First-principles data

- ZrHfMg2O6 (P4/mmm, #123): DFT (PBEsol) unit cell volume 133.8 Å³, number of formula units Z 1, volume per atom 13.38 Å³
- Sr4Sn3Si (Pmm2): MACE-MPA-0 (machine-learned potential) unit cell volume 265.1 Å³, number of formula units Z 1, volume per atom 33.14 Å³
- CAsO3 (R-3m, #166): r2SCAN+D3(BJ) unit cell volume (hexagonal axes) 338.8 Å³, number of formula units Z 6
- Hf3In (Fmmm): vdW-DF3-opt1 unit cell volume (16 atoms) 339.6 Å³
- cuprite Cu2O: SevenNet-l3i5+D3(BJ) (machine-learned potential) unit cell volume (Z = 2) 75.42 Å³
- In2Zn2MgO6 (R3m, #160): MACE-MPA-0+D3(BJ) (machine-learned potential) unit cell volume (hexagonal axes, Z = 3) 429.3 Å³
- Co6NbV (P-6m2, #187): DFT (PBEsol) unit cell volume 87.84 Å³, number of formula units Z 1
- β-AuTi3 (Pm-3n, #223): WC unit cell volume (8 atoms) 128.9 Å³
- Mo3P (I-42m, #121): DFT (PBE) unit cell volume (Z = 8) 467.8 Å³
- Cu8ScBa (R3m, #160): DFT (r2SCAN) unit cell volume (hexagonal axes, 30 atoms) 531.0 Å³
- Ru3LaSi2 (P6/mmm, #191): PET-MAD-S 1.6 (machine-learned potential) unit cell volume (6 atoms) 100.0 Å³, volume per atom 16.67 Å³
- Zn6HgCdTe8 (P3m1, #156): DFT (PBEsol) unit cell volume 470.9 Å³, number of formula units Z 1, volume per atom 29.43 Å³
- C3H6S4 (P1, #1): r2SCAN+D4 unit cell volume (Z = 1) 182.3 Å³, volume per atom 14.02 Å³
- ZrSnSe3 (R3m, #160): DFT (PBEsol) unit cell volume (hexagonal axes) 439.6 Å³, number of atoms in the cell 15, volume per atom 29.31 Å³
- pyrite-type SiP2: DFT (PBE) unit cell volume 189.6 Å³, number of atoms in the cell 12, volume per atom 15.80 Å³
- ScIn2AlN4 (C2/m): DFT (r2SCAN) unit cell volume 180.9 Å³, number of atoms in the cell 16